Computed values

Formula	Space group	Functional	Result
Sc4Bi3S	Cmmm	SevenNet-l3i5 (machine-learned potential)	cell volume 401.8 Å³; number of formula units Z 2
rutile MgF2	P4_2/mnm	revPBE	unit-cell volume (6 atoms) 72.21 Å³
fcc Sb	Fm-3m	r²SCAN+D3(BJ)	volume of the conventional unit cell (4 atoms) 106.1 Å³; volume per atom 26.53 Å³
Sc5C3N	P6_3mc	MACE-MPA-0 (machine-learned potential)	volume of the unit cell 272.9 Å³; number of formula units Z 2; volume per atom 15.16 Å³
spinel ZnCo2O4	-	r²SCAN+U	cell volume (Z = 8) 525.3 Å³; volume per atom 9.380 Å³
monoclinic AlNbO4	-	CHGNet 0.3.0 (machine-learned potential)	cell volume 293.5 Å³; number of formula units Z 4; volume per atom 12.23 Å³
KBaUBr6	P-31c	r²SCAN+U	unit cell volume 753.1 Å³; number of atoms in the cell 18; volume per atom 41.84 Å³
CuCr2O4	Fd-3m	PBE	conventional cell volume (56 atoms) 586.7 Å³; volume per atom 10.48 Å³
NbVO4	P21/c	r²SCAN+U	cell volume V 259.9 Å³; number of formula units Z 4; volume per atom 10.83 Å³
Ti2MnAu2CoAl2	P-4m2	N12	cell volume V (8 atoms) 113.4 Å³; volume per atom 14.17 Å³
ScTi3	Cmcm	r²SCAN+SOC	unit cell volume (16 atoms) 300.7 Å³; volume per atom 18.79 Å³
SnPtSe4	C2/m	LDA	unit cell volume (12 atoms) 267.6 Å³
NaCu4Sb2	R-3m	PET-OMAD-S (machine-learned potential)	volume of the unit cell (hexagonal axes, Z = 3) 388.6 Å³
SrSe	Fm-3m	PET-OMat-S (machine-learned potential)	unit cell volume 250.6 Å³; number of atoms in the cell 8
Ba(N3)2	C2/m	r²SCAN	unit cell volume 244.6 Å³; number of formula units Z 2
Janus SnSSe	P3m1	PBE+D3(BJ)	unit cell volume (Z = 1) 71.77 Å³
epsilon-TaN	P-62m	PBEsol	unit-cell volume (Z = 3) 67.45 Å³
Rh2Pd3Bi4	Amm2	r²SCAN+rVV10	volume of the unit cell 1476 Å³; number of atoms in the cell 72
LaAlGe	P-6m2	AM05+SOC	volume of the conventional unit cell 68.47 Å³; number of atoms in the cell 3; volume per atom 22.82 Å³
AlAsO4	F-43m	PET-MAD-S 1.6 (machine-learned potential)	unit cell volume (Z = 4) 475.6 Å³
Pb3TiO4	Pm	r²SCAN+U+rVV10	cell volume (32 atoms) 544.0 Å³; volume per atom 17.00 Å³
HfWTi3C5	R3m	PET-MAD-S 1.6 (machine-learned potential)	conventional cell volume (hexagonal axes) 320.7 Å³; number of atoms in the cell 30
Hf2Se3S	P-3m1	r²SCAN+rVV10	conventional cell volume 295.0 Å³; number of formula units Z 2; volume per atom 24.58 Å³
NbIrAl	P-62c	r²SCAN	unit cell volume (18 atoms) 288.5 Å³
CaMgTe2	I-42d	HSE06	unit cell volume (Z = 4) 621.3 Å³; volume per atom 38.83 Å³
RuCo3Si8	C2/m	GFN1-xTB (tight binding)	unit-cell volume 345.2 Å³; number of formula units Z 2; volume per atom 14.38 Å³
MgB3N3Se	P-3	r²SCAN	unit-cell volume 441.0 Å³; number of atoms in the cell 32
Ba2ZrSnO6	Fm-3m	LDA	unit cell volume (Z = 4) 554.6 Å³
Cs4SrMnS4	I222	PBE	volume of the unit cell 747.0 Å³; number of formula units Z 2
Pb4SnS5	C2/m	PBEsol	unit cell volume (20 atoms) 505.4 Å³; volume per atom 25.27 Å³
Nb3GaC	Cmcm	r²SCAN	volume of the conventional unit cell (Z = 4) 297.4 Å³; volume per atom 14.87 Å³
KIn(SH)3	R-3	r²SCAN+rVV10	conventional cell volume (hexagonal axes) 1065 Å³; number of formula units Z 6